Simulation summary

Compound  Space group  Functional  Result
HfAgSr₂S₅  Cmc2₁, #36  DFT (r2SCAN)  unit cell volume (Z = 4) 832.3 Å³
CuPtZr₂  P4/mmm, #123  DFT (PBE)  unit cell volume 72.76 Å³; number of formula units Z 1